Compound & Symmetry & Method & Remark & Result \\
\hline
monoclinic Bi2Cu3O8 & #14 & r²SCAN+U & - & cell volume (Z = 2) 325.8 Å³ \\
trigonal ReN2H & #156 & r²SCAN+rVV10 & - & cell volume (4 atoms) 35.40 Å³ \\
tetragonal Ti3Mo2Co & #123 & DFT-r2SCAN & - & cell volume 89.48 Å³; number of formula units Z 1; volume per atom 14.91 Å³ \\
Cd5Se4S & Cmc21 & r²SCAN+rVV10 & - & cell volume 1107 Å³; number of formula units Z 4; volume per atom 27.68 Å³ \\
trigonal LiInThCl6 & #163 & r²SCAN+rVV10 & - & cell volume 540.0 Å³; number of formula units Z 2 \\
Ba2CuGa4Ge3 & P-4m2 & DFT-r2SCAN & - & cell volume 221.6 Å³; number of formula units Z 1 \\
cubic Y2ZnCu & #225 & PET-MAD-S 1.6 (machine-learned potential) & - & cell volume (Z = 4) 346.5 Å³ \\
monoclinic InSbSiSe5 & #14 & r²SCAN+rVV10 & - & cell volume 1748 Å³; number of atoms in the cell 64 \\
hexagonal Mn8Ni6P7 & #174 & DFT-PBE & - & cell volume 249.1 Å³; number of atoms in the cell 21 \\
monoclinic CoC2N2S2 & #12 & rVV10 & doubtful & cell volume (Z = 2) 214.2 Å³ \\
cubic BeTe & #216 & DFT-r2SCAN & - & cell volume 182.0 Å³; number of atoms in the cell 8 \\
AlB2-type TiB2 & - & BLYP & - & cell volume (3 atoms) 26.42 Å³ \\